DFT results

Calculations on SnPb5CaGeO2 (space group Amm2) with optB88-vdW yield a conventional cell volume of 506.5 Å³, a number of atoms in the cell of 20 and a volume per atom of 25.33 Å³. Calculations on GeSiCSn (space group Cc) with SG4 yield a volume of the unit cell (Z = 4) of 280.7 Å³ and a volume per atom of 17.55 Å³. Calculations on Na15Co7O43C14 (space group P-1) with r2SCAN+U yield a unit cell volume of 846.9 Å³ and a number of atoms in the cell of 79. Calculations on NiAs-type BaO with DFT-r2SCAN yield a cell volume of 82.17 Å³, a number of atoms in the cell of 4 and a volume per atom of 20.54 Å³. Calculations on TaNb2P3 (space group Immm) with MACE-MPA-0 (machine-learned potential) yield a unit-cell volume of 181.5 Å³, a number of formula units Z of 2 and a volume per atom of 15.12 Å³. With DFT-r2SCAN, we obtain for Ni2FeAl (space group Fm-3m) a unit cell volume of 185.6 Å³ and a number of atoms in the cell of 16. Calculations on LaTeO (space group Cmce) with SevenNet-l3i5 (machine-learned potential) yield a unit cell volume of 569.1 Å³ and a number of atoms in the cell of 24. Calculations on Cd2HgSSe2 (space group Cm) with DFT-HSE06 yield a cell volume V (12 atoms) of 335.2 Å³. With PET-OMat-S (machine-learned potential), we obtain for the titanium tungsten oxide TiWO5 (space group Cm) a volume of the conventional unit cell (14 atoms) of 190.1 Å³ and a volume per atom of 13.58 Å³. Calculations on AgTiVO5 (space group Pna21) with DFT-r2SCAN yield a conventional cell volume of 889.6 Å³ and a number of atoms in the cell of 64. Calculations on Fe2CoGa (space group F-43m) with DFT-r2SCAN yield a volume of the conventional unit cell of 187.7 Å³ and a number of formula units Z of 4. Calculations on the strontium mercury titanium oxide Sr5Hg7Ti12O36 (space group Immm) with DFT-r2SCAN yield a conventional cell volume of 1388 Å³ and a number of formula units Z of 2. Calculations on SnPbBa2Se3S (space group Pm) with DFT-HSE06 yield a unit cell volume of 258.2 Å³ and a number of atoms in the cell of 8. Calculations on BaSrHfTiO6 (space group F-43m) with DFT-PBE yield a volume of the conventional unit cell of 542.3 Å³, a number of formula units Z of 4 and a volume per atom of 13.56 Å³. With DFT-PBE, we obtain for the Nb-Rh compound NbRh (space group P4/mmm) a cell volume V (2 atoms) of 31.72 Å³. With DFT-r2SCAN, we obtain for the Ta-W-Mo compound Ta2W3Mo2 (space group R-3m) a unit cell volume (hexagonal axes) of 342.2 Å³, a number of formula units Z of 3 and a volume per atom of 16.29 Å³. Calculations on double perovskite NbYBa2O6 with DFT-r2SCAN yield a volume of the unit cell (Z = 4) of 605.3 Å³ and a volume per atom of 15.13 Å³. With DFT-PBEsol, we obtain for the sodium thallium indium chloride Na2TlInCl4 (space group P2/m) a volume of the unit cell of 211.1 Å³, a number of formula units Z of 1 and a volume per atom of 26.39 Å³. Calculations on the iron iridium silicide Fe5IrSi2 (space group R3m) with DFT-r2SCAN yield a unit cell volume (hexagonal axes, Z = 3) of 280.6 Å³ and a volume per atom of 11.69 Å³. With SevenNet-l3i5 (machine-learned potential), we obtain for the Pd-Ag compound Pd8Ag (space group I4/mmm) a unit cell volume of 283.5 Å³ and a number of formula units Z of 2. With optB88-vdW, we obtain for the iridium germanide IrGe (space group Pnma) a volume of the conventional unit cell of 130.7 Å³, a number of formula units Z of 4 and a volume per atom of 16.34 Å³. Calculations on Pu2O2ICl (space group P4mm) with SevenNet-0 (machine-learned potential) yield a volume of the conventional unit cell (6 atoms) of 126.4 Å³ and a volume per atom of 21.07 Å³. With DFT-r2SCAN, we obtain for the strontium nickel antimonide SrNiSb (space group P-6m2) a unit cell volume of 75.96 Å³ and a number of formula units Z of 1. Calculations on Cr8Ni (space group I4/mmm) with r2SCAN+rVV10 yield a unit cell volume of 201.9 Å³ and a number of atoms in the cell of 18. With DFT-PBE, we obtain for the ruthenium niobium nitride RuNb2N3 (space group P-62m) a volume of the conventional unit cell (12 atoms) of 126.9 Å³. With MACE-MPA-0 (machine-learned potential), we obtain for the Ta-Ru-Al compound TaRu2Al (space group P4/mmm) a cell volume V (Z = 1) of 59.36 Å³. Calculations on NaAsS2 (space group P2_1/c) with optB88-vdW yield a unit-cell volume of 372.0 Å³, a number of formula units Z of 4 and a volume per atom of 23.25 Å³. With DFT-PBEsol, we obtain for ilmenite-type NaNbO3 (space group R-3) a unit-cell volume (hexagonal axes, Z = 6) of 382.5 Å³. Calculations on Sb4N5 (space group I4/m) with DFT-PBE yield a unit cell volume (18 atoms) of 276.5 Å³. With DFT-HSE06, we obtain for the aluminum sulfide AlS (space group R3m) a unit cell volume (hexagonal axes, 12 atoms) of 294.0 Å³. Calculations on the aluminum indium nitride AlInN2 (space group R-3m) with DFT-PBE yield a conventional cell volume (hexagonal axes) of 128.6 Å³ and a number of atoms in the cell of 12. Calculations on the Li-Hf-Zn-In compound Li2HfZn2In (space group I4/mmm) with DFT-PBEsol yield a volume of the unit cell of 391.2 Å³, a number of formula units Z of 4 and a volume per atom of 16.30 Å³.